Computed values

## Al4B6O15 [R3, No. 146], native aluminum interstitial (Al(i)), in the growth that favours it most
r2SCAN with HSE06 band edges results
remark: further charges may be stable
formation energy with Fermi level at valence band top (charge +3): -5.98 eV
formation energy with Fermi level at valence band top (charge +2): -2.55 eV
formation energy with Fermi level at valence band top (charge +1): 0.77 eV
formation energy with Fermi level at valence band top (charge -2): 17.57 eV

## Lu2WO6 [P212121], Zr on Lu's site, site 4a at 0.01 0.1 0.47, in the growth that favours it most
r2SCAN with HSE06 band edges results
remark: further charges may be stable
formation energy with Fermi level at valence band top (charge +1): -3.37 eV
formation energy with Fermi level at valence band top (charge 0): 0.51 eV

## BaSi2O5 [Pnma], C on O's site, site 4c at 0.34 0.25 0.04, in the growth that favours it most
r2SCAN with HSE06 band edges results
remark: further charges may be stable
formation energy with Fermi level at valence band top (charge +2): 2.33 eV
formation energy with Fermi level at valence band top (charge +1): 3.20 eV
formation energy with Fermi level at valence band top (charge 0): 4.01 eV
formation energy with Fermi level at valence band top (charge -1): 7.65 eV
formation energy with Fermi level at valence band top (charge -2): 12.72 eV

## Mg2CdSe3 [Cc, No. 9], lithium-on-cadmium substitution (LiCd), in the growth that favours it most
r2SCAN+rVV10 with HSE06 band edges results
remark: further charges may be stable
formation energy with Fermi level at valence band top (charge +1): 1.17 eV
formation energy with Fermi level at valence band top (charge 0): 1.05 eV
formation energy with Fermi level at valence band top (charge -1): 1.85 eV

## SrY2O4 [Cmcm], interstitial Sr, in the growth that favours it most
r2SCAN with HSE06 band edges results
remark: further charges may be stable
formation energy with Fermi level at valence band top (charge +2): -2.88 eV
formation energy with Fermi level at valence band top (charge +1): 1.70 eV
formation energy with Fermi level at valence band top (charge 0): 6.37 eV

## CaAg2O4 [I41/a, No. 88], lithium-on-calcium substitution (LiCa), in equilibrium with the phases into which the crystal would decompose
r2SCAN with HSE06 band edges results
remark: further charges may be stable
formation energy with Fermi level at valence band top (charge 0): 3.44 eV
formation energy with Fermi level at valence band top (charge -1): 3.99 eV

## 3C-SiC, cobalt interstitial (Co(i)), in the growth that favours it most
r2SCAN with HSE06 band edges results
formation energy with Fermi level at valence band top (charge +3): 3.06 eV
formation energy with Fermi level at valence band top (charge +2): 3.51 eV
formation energy with Fermi level at valence band top (charge +1): 3.60 eV
formation energy with Fermi level at valence band top (charge 0): 5.01 eV
formation energy with Fermi level at valence band top (charge -1): 6.82 eV

## SrTe3O8 [P42/m, No. 84], hydrogen interstitial (H(i)), in the growth that favours it most
r2SCAN with HSE06 band edges results
remark: further charges may be stable
formation energy with Fermi level at valence band top (charge +1): -1.30 eV
formation energy with Fermi level at valence band top (charge -1): 3.93 eV